First-principles data

Ag$_{3}$PSe$_{4}$ (P$\bar{4}$3m) by r²SCAN => Voigt-Reuss-Hill Poisson ratio ν$_{VRH}$ 0.405, v$_{L}$ (polycrystal) 3.427 km s⁻¹, transverse wave speed c$_{T}$ in a polycrystalline solid 1.373 km s⁻¹, θ$_{D}$ from the mean sound velocity 157.8 K
V$_{6}$RhSi (Pm$\bar{3}$) by GGA-PBEsol => Voigt-Reuss-Hill Poisson ratio ν$_{VRH}$ 0.295, v$_{L}$ (polycrystal) 7.173 km s⁻¹, transverse wave speed c$_{T}$ in a polycrystalline solid 3.865 km s⁻¹, θ$_{D}$ from the mean sound velocity 548.2 K